First-principles data

C5GeSi4 (I-4)
functional: DFT (LDA)
cell volume: 206.7 Å³
number of formula units Z: 2

platinum monoboride (P-3m1)
functional: DFT (r2SCAN)
cell volume (Z = 2): 46.44 Å³

3R-tantalum disulfide (R3m)
functional: rev-vdW-DF2
cell volume (hexagonal axes, Z = 3): 174.1 Å³
volume per atom: 19.34 Å³

AcGaO (P21/m)
functional: DFT (r2SCAN)
cell volume (Z = 4): 283.8 Å³

BaRh2Zn (R-3m)
functional: MACE-MPA-0 (machine-learned potential)
cell volume (hexagonal axes, 12 atoms): 288.0 Å³
volume per atom: 24.00 Å³

BaAuSn3 (I4mm)
functional: hybrid DFT (HSE06)
cell volume (10 atoms): 285.2 Å³

Ag2CuPS4 (C2)
functional: MACE-MPA-0 (machine-learned potential)
cell volume (Z = 2): 327.2 Å³
volume per atom: 20.45 Å³

defect chalcopyrite CdGa2S4 (I-4)
functional: r2SCAN0
cell volume: 317.7 Å³
number of atoms in the cell: 14
volume per atom: 22.69 Å³